compound & space group & method & result \\
\hline
SnTe & Pnma & r2SCAN+rVV10 & first-neighbor distance r(Sn–Te) 2.94 Å \\
C9H9ClCuN5 & P-1 & r2SCAN+rVV10 & electron effective mass m* 3.10 m0 \\